Calculated properties

formula, space group, functional, Fröhlich scattering fraction for electrons in the impurity-free crystal at 900 K [%], "ratio of the maximum n-type power factor along the best axis to the worst-axis power factor at the same carrier concentration (AMSET, 900 K)", maximum n-type power factor along the best axis at 900 K (AMSET) [μW/(cm K²)], AMSET n-type conductivity at 900 K for n = 10¹⁹ cm⁻³ [S/cm], μn from AMSET at 900 K and 10¹⁹ electrons/cm³ [cm²/(V s)]
orthorhombic LaInO3, Pnma, "AMSET without the carriers' screening of phonons (r2SCAN's bands fitted to HSE06's, with spin-orbit coupling)", 97, 1.2, 2.5, 11, 7